Calculated properties

At the r2SCAN level, LaNiRhGa2 (space group P4/nmm, #129) shows a volume-normalised absorption cross-section of a small spherical particle in water over 400–700 nm of 20 μm²/μm³ and a volume-normalised absorption cross-section of a small spherical particle in water over 700–1350 nm of 5.7 μm²/μm³.
At the r2SCAN level, Ca3LaPt4 (space group P4/mmm, #123) shows an average Bader volume of Ca of 12.7 Å^3, an average Bader volume of La of 19.8 Å^3 and an average Bader volume of Pt of 29.0 Å^3.